Computed values

Q: What does DFT (r2SCAN) give for Zr2AgAs4 (space group P-4m2)?
A: The unit-cell volume (7 atoms) is 139.4 Å³.

Task: estimate the DFT (PBEsol) result for Mn5Co3 (space group I4/mmm).
Answer: unit-cell volume (16 atoms) 164.4 Å³ and volume per atom 10.27 Å³

Task: estimate the DFT (r2SCAN) result for B5P3As2 (space group C2).
Answer: unit-cell volume 248.3 Å³ and number of formula units Z 2

Task: estimate the DFT (r2SCAN) result for Sc2PdAg (space group Fm-3m).
Answer: unit-cell volume 301.4 Å³, number of formula units Z 4 and volume per atom 18.84 Å³

Task: estimate the PET-MAD-S 1.6 (machine-learned potential) result for Ag2CuSn (space group Pmn21).
Answer: unit-cell volume 138.0 Å³ and number of atoms in the cell 8

Q: What does HSE06+D3 give for Sr2ICl3 (space group P3m1)?
A: The unit-cell volume is 377.4 Å³, the number of formula units Z is 2 and the volume per atom is 31.45 Å³.

Task: estimate the DFT (r2SCAN) result for LaCo4B4 (space group P4_2/n).
Answer: unit-cell volume 189.2 Å³, number of atoms in the cell 18 and volume per atom 10.51 Å³

Task: estimate the HSEsol result for KCuSe (space group P63/mmc).
Answer: unit-cell volume 141.5 Å³ and number of formula units Z 2

Task: estimate the DFT (r2SCAN) result for Ti5Pd2C4 (space group R-3m).
Answer: unit-cell volume (hexagonal axes, Z = 3) 388.7 Å³ and volume per atom 11.78 Å³

Task: estimate the DFT (r2SCAN) result for CaPt5Si2 (space group Immm).
Answer: unit-cell volume 264.8 Å³ and number of atoms in the cell 16

Q: What does PET-OMAD-S+D3(BJ) (machine-learned potential) give for InSe (space group R3m)?
A: The unit-cell volume (hexagonal axes, 12 atoms) is 327.7 Å³.

Task: estimate the DFT (PBE) result for CsPt3 (space group P6_3/mmc).
Answer: unit-cell volume (8 atoms) 232.0 Å³ and volume per atom 29.00 Å³

Q: What does HISS give for Li2CdSnTe2Se2 (space group Fmm2)?
A: The unit-cell volume (32 atoms) is 927.7 Å³ and the volume per atom is 28.99 Å³.

Q: What does hybrid DFT (HSE06) give for Pb7S5SeTe (space group R3m)?
A: The unit-cell volume (hexagonal axes) is 1177 Å³ and the number of formula units Z is 3.

Task: estimate the DFT (r2SCAN) result for Pt2Pd12CdAg (space group I4/mmm).
Answer: unit-cell volume (32 atoms) 491.9 Å³

Task: estimate the SevenNet-l3i5 (machine-learned potential) result for ZrHfSi2O8 (space group Cmmm).
Answer: unit-cell volume 251.9 Å³ and number of formula units Z 2

Task: estimate the CHGNet 0.3.0 (machine-learned potential) result for gamma-WO3 (remark: doubtful).
Answer: unit-cell volume 463.6 Å³, number of atoms in the cell 32 and volume per atom 14.49 Å³

Task: estimate the hybrid DFT (HSE06) result for CuIrPt2Ni4Al8 (space group C2/m).
Answer: unit-cell volume 412.7 Å³, number of formula units Z 2 and volume per atom 12.90 Å³

Q: What does PET-OMAD-S+D3(BJ) (machine-learned potential) give for SbCl3 (space group R-3)?
A: The unit-cell volume (hexagonal axes) is 701.8 Å³ and the number of atoms in the cell is 24.

Task: estimate the r2SCAN+rVV10 result for Fr2RbGdCl6 (space group Fm-3m).
Answer: unit-cell volume (40 atoms) 1479 Å³

Task: estimate the DFT (r2SCAN) result for Ba2(AsO4)F (space group P4/nmm).
Answer: unit-cell volume 335.7 Å³, number of formula units Z 2 and volume per atom 20.98 Å³

Task: estimate the PBE+U result for Na2Tl2Fe2O7 (space group P-3m1).
Answer: unit-cell volume 217.1 Å³, number of formula units Z 1 and volume per atom 16.70 Å³

Task: estimate the rev-vdW-DF2 result for IrSe2 (space group P4_2/mnm).
Answer: unit-cell volume 126.7 Å³, number of formula units Z 2 and volume per atom 21.12 Å³

Q: What does DFT (r2SCAN) give for Np2N2Se (space group P-3m1)?
A: The unit-cell volume (Z = 1) is 89.10 Å³ and the volume per atom is 17.82 Å³.

Task: estimate the DFT (PBE) result for TmVMn4Fe7 (space group Imm2).
Answer: unit-cell volume 321.4 Å³, number of atoms in the cell 26 and volume per atom 12.36 Å³

Task: estimate the r2SCAN+rVV10 result for AlSb2S4Br (space group C2/m).
Answer: unit-cell volume 368.5 Å³, number of atoms in the cell 16 and volume per atom 23.03 Å³

Task: estimate the SevenNet-l3i5+D3(BJ) (machine-learned potential) result for HfTeHI (space group R3m).
Answer: unit-cell volume (hexagonal axes) 255.1 Å³ and number of atoms in the cell 12

Q: What does DFT (r2SCAN) give for Sr2Ag (space group I4/mcm)?
A: The unit-cell volume (12 atoms) is 458.7 Å³ and the volume per atom is 38.22 Å³.

Q: What does DFT (PBEsol) give for ordered NiGe0.5Si0.5 (space group P2_1/m)?
A: The unit-cell volume (8 atoms) is 99.83 Å³.

Q: What does DFT (r2SCAN) give for V4ZnGeC2 (space group P-6m2)?
A: The unit-cell volume is 94.48 Å³ and the number of atoms in the cell is 8.

Task: estimate the DFT (r2SCAN) result for GaGe3N5 (space group Pnma).
Answer: unit-cell volume 445.3 Å³ and number of formula units Z 4

Q: What does DFT (r2SCAN) give for TiNiPdSn (space group F-43m)?
A: The unit-cell volume (16 atoms) is 245.4 Å³.